Computed values

* tetragonal AuLa2LiO2Se2 (P-4m2), under biaxial strain of +0.8% in the (001) plane: r2SCAN lowest optical phonon at the zone centre (negative if imaginary) 17.82 cm⁻¹, mean electronic relative permittivity 6.846, long-wavelength refractive index (mean over directions) 2.616
* post-perovskite magnesium metagermanate (Cmcm), uniaxial strain ε = +1.5% along [010]: PBEsol lowest optical phonon at the zone centre (negative if imaginary) 119.6 cm⁻¹, mean electronic relative permittivity 4.031, long-wavelength refractive index (mean over directions) 2.008; vs measured: unstrained MgGeO3 (phase not stated): refractive index = 1.741 (at 589 nm, least principal value)
* rhombohedral TlCsI2 (R3m): r2SCAN lowest optical phonon at the zone centre (negative if imaginary) 32.46 cm⁻¹, mean electronic relative permittivity 3.559, long-wavelength refractive index (mean over directions) 1.887, birefringence (extraordinary less ordinary index) -0.032
* rhombohedral Au3Rb2CsP2 (R-3m): r2SCAN lowest optical phonon at the zone centre (negative if imaginary) 39.03 cm⁻¹, mean electronic relative permittivity 6.487, long-wavelength refractive index (mean over directions) 2.547